formula & space group & case & method & remark & result & measured \\
\hline
GeAsF$_{5}$ & P1 & - & rev-vdW-DF2 & doubtful: two programs disagree under rev-vdW-DF2 & direction-averaged hole mass m$_{h}$ (harmonic mean) 3.101 m₀ & - \\
ordered Sn$_{0.2}$Ge$_{0.8}$ & R3m & pressure: 6 GPa & GGA-PBEsol & - & softest optical mode frequency at q = 0 (negative if unstable) 29.80 cm-1 & - \\
CeAuAl & Pnma & - & r²SCAN & - & volume magnetization μ$_{0M}$ 0.21 T; Fermi-level spin polarization 11 % & - \\
antifluorite Li$_{2}$Te & Fm$\bar{3}$m & p-type transport & r2SCAN with spin–orbit coupling & - & maximum power factor per unit relaxation time (PF/τ) at room temperature 7.6 ×10¹⁰ W/(m K² s); maximum power factor per unit relaxation time (PF/τ) at 600 K 22 ×10¹⁰ W/(m K² s); maximum power factor per unit relaxation time (PF/τ) at 900 K 44 ×10¹⁰ W/(m K² s) & - \\
SnAs$_{2}$ & Pa$\bar{3}$ & - & r2SCAN+rVV10 & - & optical absorption per unit volume of a small spherical particle in water between 400 and 700 nm 10 μm²/μm³; optical absorption per unit volume of a small spherical particle in water between 700 and 1350 nm 3.8 μm²/μm³ & - \\
ordered Ga$_{0.5}$Al$_{0.5}$As$_{0.5}$P$_{0.5}$ & R3m & neutral missing aluminum atom, aluminum chemical potential at its upper limit & r²SCAN & - & ΔE$_{f}$ without atomic relaxation 4.87 eV; change in total magnetization 2.8 μB & - \\
GaAl$_{2}$Sb$_{3}$ & Cc & - & strained cells' stresses (r2SCAN+rVV10) & - & input longitudinal modulus for the AMSET calculation 101 GPa & - \\
Ta$_{2}$AlC(0001) (P6$_{3}$/mmc) deposited on Ag$_{2}$BaSnS$_{4}$(010) (I222) & - & - & r2SCAN+rVV10 & - & shortest film–substrate distance 2.47 Å; interface dipole potential step ΔV 0.14 eV & - \\
Ag$_{2}$Mg(CO$_{3}$)$_{2}$ & C2/m & - & r²SCAN & - & per-atom electron population of the occupied Ag(4d) states 9.9; silver 4d band centre (filled states only, valence band top at zero) -1.67 eV; per-atom electron population of the occupied C(2p) states 1.4; carbon 2p band centre (filled states only, valence band top at zero) -6.89 eV; per-atom electron population of the occupied O(2p) states 4.9; oxygen 2p band centre (filled states only, valence band top at zero) -4.07 eV & - \\
WSi$_{12}$P$_{6}$ & R$\bar{3}$ & - & HSE & - & theoretical bandgap energy 0.00 eV & - \\
YbCd(OH)2Br2 & P3m1 & - & r2SCAN+rVV10 & - & Yb 5d projected DOS at the Fermi level (states/eV per Yb atom) 0.038; Yb 4f projected DOS at the Fermi level (states/eV per Yb atom) 2.95; Cd 4d projected DOS at the Fermi level (states/eV per Cd atom) 0.00; O 2p projected DOS at the Fermi level (states/eV per O atom) 0.013; H 1s projected DOS at the Fermi level (states/eV per H atom) 0.004; Br 4p projected DOS at the Fermi level (states/eV per Br atom) 0.022 & - \\
MgAl$_{3}$SiP$_{5}$ & C222 & - & r2SCAN+rVV10 & - & ΔH$_{f}$ -0.61 eV atom⁻¹ & - \\
Zr$_{4}$CN$_{3}$ & R$\bar{3}$m & - & r²SCAN & - & average volume per atom 12.3 Å³/atom & - \\
VFePt & Cmcm & - & r²SCAN & - & per-atom electron population of the occupied V(3d) states 3.9; vanadium 3d band centre (filled states only, Fermi level at zero) -1.84 eV; per-atom electron population of the occupied Fe(3d) states 6.6; iron 3d band centre (filled states only, Fermi level at zero) -3.13 eV; per-atom electron population of the occupied Pt(5d) states 9.0; platinum 5d band centre (filled states only, Fermi level at zero) -3.93 eV & - \\
KLiBaF$_{4}$ & Cmcm & - & r²SCAN & - & potassium electric field gradient (V$_{zz}$) 0.58 ×10²¹ V/m²; potassium electric field gradient (EFG) asymmetry parameter 0.96; absolute value of the nuclear quadrupole coupling constant of potassium 0.844 MHz; highest zero-field quadrupole resonance frequency of the K nuclei 0.482 MHz; lithium electric field gradient (V$_{zz}$) 0.151 ×10²¹ V/m²; lithium electric field gradient (EFG) asymmetry parameter 0.13 & - \\
ZnIn2TeSe3 & P1 & at 300 K & r2SCAN+rVV10 & - & percentage ratio of third-order to harmonic forces under classical thermal sampling 20; percentage contribution of four-phonon processes to the scattering of heat-carrying phonons 10; tunnelling contribution as a percentage of thermal conductivity 1 & - \\
PbC$_{4}$O$_{4}$ & I4$_{1}$/amd & - & r²SCAN & - & shear elastic modulus 11.8 GPa; Young's modulus 33.2 GPa; Poisson coefficient 0.40; mass per unit volume 3.78 g cm⁻³; hydrostatic bulk modulus 51.3 GPa; universal anisotropic index 24 & - \\
NaAuH$_{2}$ & R$\bar{3}$m & - & r²SCAN & - & K$_{0}$ 23 GPa & - \\
bonshtedtite (Na$_{3}$Fe(CO$_{3}$)(PO$_{4}$)) & - & - & r2SCAN+U shifted to the HSE06 gap & - & E$_{onset}$ (direct absorption, α = 1/μm) 5.70 eV; theoretical excess of the optical onset over the energy gap 1.67 eV; E$_{onset}$ (direct absorption, α = 10/μm) 6.10 eV; direct contribution to the absorption coefficient at 589 nm 0.00 per μm; ideal PCE at 0.5 μm absorber thickness (direct transitions only) 0.0 % & - \\
film of a-Sc$_{0.6}$La$_{0.4}$O$_{1.5}$ on 4H-SiC & - & - & r2SCAN with hybrid band edges & a learned potential made the glass; this method failed a lab check: barrier for electrons & barrier height for electrons going from the semiconductor to the insulator 0.667 eV & - \\
Zr$_{6}$BAs$_{2}$ & P$\bar{6}$2m & - & r²SCAN & - & 450 nm reflectance 41 %; 550 nm reflectance 59 %; 633 nm reflectance 58 %; 650 nm reflectance 58 % & - \\
LiLuSTe & P3m1 & - & r²SCAN & - & average volume per atom 25.6 Å³/atom & - \\
h-BN & - & (0001) plane strained biaxially by +1.2% & LDA (VWN) & - & theoretical bandgap energy 3.93 eV & unstrained BN (hexagonal (h-BN), P63/mmc): band gap 5.8 eV (reflection) \\
LiEu$_{2}$Ge$_{3}$ & Pnnm & - & r²SCAN & - & elastic modulus c$_{44}$ 26.8 GPa; elastic modulus c$_{55}$ 49.8 GPa; elastic modulus c$_{66}$ 24.7 GPa & - \\